Formula; Space group; Theory; Remark; Result
B3Sb2P; Cmc2_1; optB88-vdW; -; cell volume V (24 atoms) 385.9 Å³
Be15FeO16; Cm; r²SCAN+U; -; cell volume V (64 atoms) 460.8 Å³
K2TlTaSe4; I-42m; PET-OMat-S (machine-learned potential); -; "cell volume V 536.5 Å³; number of atoms in the cell 16; volume per atom 33.53 Å³"
La2NCl; R-3m; LAK; -; cell volume V (hexagonal axes, 12 atoms) 275.7 Å³
zirconium silicon sulfide; P4/nmm; r²SCAN+rVV10; -; "cell volume V 101.8 Å³; number of atoms in the cell 6"
CaNi2Si2; I4/mmm; PET-OMAD-S (machine-learned potential); -; "cell volume V 148.9 Å³; number of atoms in the cell 10"
YPtSn; P63mc; HISS+SOC; -; cell volume V (6 atoms) 130.6 Å³
Co3Cu; Immm; MACE-MPA-0 (machine-learned potential); -; "cell volume V (Z = 2) 89.58 Å³; volume per atom 11.20 Å³"
La2ZnTiO6; P4/mmm; DFT-PBEsol; -; "cell volume V 120.2 Å³; number of atoms in the cell 10"
BaNi2As2; C2/m; CHGNet 0.3.0 (machine-learned potential); -; "cell volume V 204.9 Å³; number of atoms in the cell 10; volume per atom 20.49 Å³"
HfZr2SiO8; P-42m; DFT-r2SCAN; -; cell volume V (Z = 1) 126.4 Å³
Cu3Ti2F14; P-1; r²SCAN+U; -; cell volume V (Z = 1) 307.4 Å³
ZnIn2SnO6; R3; r²SCAN+rVV10; -; cell volume V (hexagonal axes, 30 atoms) 358.1 Å³
Li4Nd6Mn12Pd; Im-3m; DFT-PBE; -; "cell volume V 907.6 Å³; number of atoms in the cell 46"
Nb2TaC2; C2/c; DFT-HSE06; -; "cell volume V 257.6 Å³; number of atoms in the cell 20"
Ca9Y2O12; C2/m; r²SCANh; -; "cell volume V (Z = 4) 1322 Å³; volume per atom 14.37 Å³"
Cs2RbGdCl6; Fm-3m; DFT-r2SCAN; -; "cell volume V 1518 Å³; number of formula units Z 4"
ordered Cs2S0.5Se0.5; R-3m; DFT-PBEsol; doubtful: it relaxed to a cell whose proportions differ from the given one's by over 8%; "cell volume V (hexagonal axes) 815.5 Å³; number of atoms in the cell 18"
ordered BeZnS1.25Se0.75; P3m1; DFT-r2SCAN; -; cell volume V (16 atoms) 289.2 Å³
CaPdZnGe; R3m; DFT-PBEsol; -; "cell volume V (hexagonal axes) 242.0 Å³; number of formula units Z 3"
hafnium(IV) oxide; Pa-3; DFT-r2SCAN; doubtful: two programs disagree under PBEsol; "cell volume V 135.5 Å³; number of formula units Z 4; volume per atom 11.29 Å³"
RbZnSb2; P2_1/c; DFT-r2SCAN; -; "cell volume V 560.8 Å³; number of formula units Z 4"
K2RuSn4; I4/mcm; DFT-r2SCAN; -; cell volume V (Z = 4) 1023 Å³
B2 HoRh; -; optB86b-vdW; -; "cell volume V (2 atoms) 38.50 Å³; volume per atom 19.25 Å³"